Simulation summary

Crystal	Space group	Functional	Result
C16H16O2S	P-1, no. 2	r2SCAN+rVV10	unit cell volume 641.9 Å³; number of atoms in the cell 70
Sc6MnIr5	Cmmm	r2SCAN	conventional cell volume (Z = 2) 407.0 Å³; volume per atom 16.96 Å³